| Compound | Symmetry | Functional | Volume of the MLFF-optimized structure without DFT optimization [A^3/atom] | MLFF formation energy E_form of the MLFF-optimised structure without DFT re-optimisation [eV per atom] | Energy relative to competing phases from a machine-learning potential, on a geometry optimized with the potential but not with DFT [meV/atom] |
|---|---|---|---|---|---|
| Ta2Ir5Si (tantalum iridium silicide) | No. 127 | a learned potential, on a structure that the potential relaxed and DFT didn't | 14.74 | -0.590 | 144 |
| IrHfOH2 | No. 59 | a learned potential, on a structure that the potential relaxed and DFT didn't | 9.83 | -1.201 | 247 |